Calculated properties

CuGaSeS (No. 24) was studied in r2SCAN, where its unit cell volume (Z = 4) equals 322.2 Å³.
TlNa2AgO2 (I4/mmm) was studied in LDA, where its unit cell volume (Z = 2) equals 189.0 Å³.
Within r2SCAN, ordered K0.4Li0.6Br (No. 12) is found to have a unit cell volume of 542.0 Å³ and a number of atoms in the cell of 20.
Bi2Ga4O9 (No. 55) was studied in r²SCANh, where its unit cell volume (Z = 2) equals 387.9 Å³.
KMnF4 (P21/c) was studied in r2SCAN, where its unit cell volume equals 340.3 Å³ and its number of formula units Z equals 4.
Within MACE-MPA-0 (machine-learned potential), CuZnO2 (No. 156) is found to have a unit cell volume of 144.7 Å³ and a number of formula units Z of 3.
Within vdW-DF2, BaSrAsBr (R3m) is found to have a unit cell volume (hexagonal axes, Z = 3) of 463.2 Å³.
Within PBE, La2NiO3F2 (No. 66) is found to have a unit cell volume (Z = 4) of 434.9 Å³.
CdPbS2 (No. 115) was studied in BLYP, where its unit cell volume equals 132.9 Å³ and its number of formula units Z equals 1.
RaSrNb2O7 (No. 36) was studied in r2SCAN, where its unit cell volume equals 659.6 Å³ and its number of formula units Z equals 4.
Within rigid-ion Morse (force field), Zn4GeSiO8 (No. 156) is found to have a unit cell volume of 150.0 Å³ and a number of formula units Z of 1.
Y3Cu2Ag (No. 123) was studied in HISS+SOC, where its unit cell volume (6 atoms) equals 134.3 Å³ and its volume per atom equals 22.38 Å³.
Within r2SCAN, KCeB12 (No. 225) is found to have a unit cell volume of 577.4 Å³ and a number of formula units Z of 4.
Within r2SCAN, Zr5Bi (No. 65) is found to have a unit cell volume (Z = 2) of 279.9 Å³.
Within r2SCAN, hexagonal RbZnF3 (No. 194) is found to have a unit cell volume of 432.6 Å³ and a number of formula units Z of 6.
Ag2S (No. 19) was studied in SOGGA, where its unit cell volume equals 204.7 Å³ and its number of formula units Z equals 4.